Calculated properties

When Hf2RuPdSn2 in P-4m2, #115 (element: Sn) is calculated with r²SCAN, harmonic, the edge wavenumber ratio ν_high/ν_low for the first gap in the r2SCAN lattice vibration spectrum (1 in the absence of a gap) is 1, the zero-point energy E_ZP from r2SCAN phonons is 23.6 meV/atom, the phonon entropy at 298 K calculated with r2SCAN is 236.4 J/(mol K), the average vibrational frequency of Sn (r2SCAN) is 133 cm^-1, the r²SCAN average force constant of tin is 133 N/m and the 1D u_rms(Sn) at 0 K (r2SCAN) is 0.0349 angstrom. When lithium zinc phosphate (LiZnPO4) in Pnma, #62 is calculated with r²SCAN, harmonic, the edge wavenumber ratio ν_high/ν_low for the first gap in the r2SCAN lattice vibration spectrum (1 in the absence of a gap) is 1.04, the zero-point energy E_ZP from r2SCAN phonons is 84.4 meV/atom and the phonon entropy at 298 K calculated with r2SCAN is 116.9 J/(mol K). We ran r²SCAN, harmonic on FrRb2GeF7 in P4/mbm, #127 (element: Rb) and found that its edge wavenumber ratio ν_high/ν_low for the first gap in the r2SCAN lattice vibration spectrum (1 in the absence of a gap) is 1.1, its zero-point energy E_ZP from r2SCAN phonons is 42.3 meV/atom, its phonon entropy at 298 K calculated with r2SCAN is 372 J/(mol K), its average vibrational frequency of Rb (r2SCAN) is 77 cm^-1, its r²SCAN average force constant of rubidium is 34 N/m and its 1D u_rms(Rb) at 0 K (r2SCAN) is 0.0536 angstrom. When RbBaBi in Pnma, #62 (element: Ba) is calculated with r²SCAN, harmonic, the edge wavenumber ratio ν_high/ν_low for the first gap in the r2SCAN lattice vibration spectrum (1 in the absence of a gap) is 1, the zero-point energy E_ZP from r2SCAN phonons is 11.6 meV/atom, the phonon entropy at 298 K calculated with r2SCAN is 171.9 J/(mol K), the average vibrational frequency of Ba (r2SCAN) is 75 cm^-1, the r²SCAN average force constant of barium is 51 N/m and the 1D u_rms(Ba) at 0 K (r2SCAN) is 0.0457 angstrom. When GdReH9 in P-6m2 (element: H) is calculated with r²SCAN, harmonic, the edge wavenumber ratio ν_high/ν_low for the first gap in the r2SCAN lattice vibration spectrum (1 in the absence of a gap) is 1.53, the zero-point energy E_ZP from r2SCAN phonons is 174.8 meV/atom, the phonon entropy at 298 K calculated with r2SCAN is 124 J/(mol K), the average vibrational frequency of H (r2SCAN) is 1126 cm^-1, the r²SCAN average force constant of hydrogen is 92 N/m and the 1D u_rms(H) at 0 K (r2SCAN) is 0.1416 angstrom. We ran r²SCAN, harmonic on scheelite-type scandium vanadate (ScVO4) in I41/a, #88 and found that its edge wavenumber ratio ν_high/ν_low for the first gap in the r2SCAN lattice vibration spectrum (1 in the absence of a gap) is 1.3, its zero-point energy E_ZP from r2SCAN phonons is 74.8 meV/atom and its phonon entropy at 298 K calculated with r2SCAN is 100.8 J/(mol K). We ran r²SCAN+rVV10, harmonic on Tl2MgBr2Cl2 in I4/mmm and found that its edge wavenumber ratio ν_high/ν_low for the first gap in the r2SCAN lattice vibration spectrum (1 in the absence of a gap) is 1, its zero-point energy E_ZP from r2SCAN phonons is 20.8 meV/atom and its phonon entropy at 298 K calculated with r2SCAN is 336.0 J/(mol K). We ran r²SCAN+rVV10, harmonic on NaSbTeSe in R3m, #160 and found that its edge wavenumber ratio ν_high/ν_low for the first gap in the r2SCAN lattice vibration spectrum (1 in the absence of a gap) is 1, its zero-point energy E_ZP from r2SCAN phonons is 19.7 meV/atom, its phonon entropy at 298 K calculated with r2SCAN is 177.2 J/(mol K) and its harmonic vibrational heat capacity at 298 K calculated with r2SCAN is 97.2 J/(mol K). When Sr4PtO6 in R-3c, #167 (element: Sr) is calculated with r²SCAN, harmonic, the edge wavenumber ratio ν_high/ν_low for the first gap in the r2SCAN lattice vibration spectrum (1 in the absence of a gap) is 1.05, the zero-point energy E_ZP from r2SCAN phonons is 51.9 meV/atom, the phonon entropy at 298 K calculated with r2SCAN is 266 J/(mol K), the average vibrational frequency of Sr (r2SCAN) is 147 cm^-1, the r²SCAN average force constant of strontium is 129 N/m and the 1D u_rms(Sr) at 0 K (r2SCAN) is 0.039 angstrom. We ran r²SCAN, harmonic on CsIr2Si2 in I4/mmm and found that its edge wavenumber ratio ν_high/ν_low for the first gap in the r2SCAN lattice vibration spectrum (1 in the absence of a gap) is 1.63, its zero-point energy E_ZP from r2SCAN phonons is 36.8 meV/atom and its phonon entropy at 298 K calculated with r2SCAN is 173.5 J/(mol K). We ran r²SCAN+rVV10, harmonic on rock-salt yttrium monotelluride (YTe) in Fm-3m, #225 (at: X) and found that its edge wavenumber ratio ν_high/ν_low for the first gap in the r2SCAN lattice vibration spectrum (1 in the absence of a gap) is 1.06, its zero-point energy E_ZP from r2SCAN phonons is 20.4 meV/atom, its phonon entropy at 298 K calculated with r2SCAN is 89.8 J/(mol K) and its lowest phonon frequency at the X point (r2SCAN, imaginary frequencies shown as negative) is 10 cm^-1. We ran r²SCAN, harmonic on BiPaO4 in I41/amd and found that its edge wavenumber ratio ν_high/ν_low for the first gap in the r2SCAN lattice vibration spectrum (1 in the absence of a gap) is 1.02, its zero-point energy E_ZP from r2SCAN phonons is 51.8 meV/atom and its phonon entropy at 298 K calculated with r2SCAN is 152.4 J/(mol K). We ran r²SCAN, harmonic on CuBO2 in I-42d and found that its edge wavenumber ratio ν_high/ν_low for the first gap in the r2SCAN lattice vibration spectrum (1 in the absence of a gap) is 1, its zero-point energy E_ZP from r2SCAN phonons is 92.5 meV/atom and its phonon entropy at 298 K calculated with r2SCAN is 64.8 J/(mol K). When Y2C2HCl in Cm, #8 is calculated with r²SCAN+rVV10, harmonic, the edge wavenumber ratio ν_high/ν_low for the first gap in the r2SCAN lattice vibration spectrum (1 in the absence of a gap) is 1.03, the zero-point energy E_ZP from r2SCAN phonons is 78.4 meV/atom and the phonon entropy at 298 K calculated with r2SCAN is 127.2 J/(mol K). We ran harmonic phonons (r²SCAN, with PBEsol+U's Born charges) on wolframite-type NiMoO4 in P2/c and found that its edge wavenumber ratio ν_high/ν_low for the first gap in the r2SCAN lattice vibration spectrum (1 in the absence of a gap) is 1.05, its zero-point energy E_ZP from r2SCAN phonons is 72.5 meV/atom, its phonon entropy at 298 K calculated with r2SCAN is 102.6 J/(mol K) and its harmonic vibrational heat capacity at 298 K calculated with r2SCAN is 110.4 J/(mol K). Measurements on NiMoO4 (C2/m) find a standard entropy of 117.6 J/(mol K). We ran r²SCAN, harmonic on Ta2N3 in P-4m2, #115 and found that its edge wavenumber ratio ν_high/ν_low for the first gap in the r2SCAN lattice vibration spectrum (1 in the absence of a gap) is 1.5, its zero-point energy E_ZP from r2SCAN phonons is 77.6 meV/atom and its phonon entropy at 298 K calculated with r2SCAN is 84.0 J/(mol K).